Computed values

[vdW-DF3-opt2] rhombohedral yttrium oxychloride: theoretical difference between the minimum direct gap and the fundamental band gap of the freestanding monolayer = 0.36 eV, ionisation energy of a free-standing layer = 8.12 eV, vacuum level difference across the freestanding monolayer = 0.00 eV, theoretical Eg(monolayer) − Eg(bulk) = 0.13 eV, 2D magnetization M2D of a freestanding layer = 0 μB per nm²
[MACE-MPA-0+D3(BJ) (machine-learned potential)] 1T-hafnium diselenide, isolated sheet, 2 ML: energy of cleavage = 0.48 J m⁻²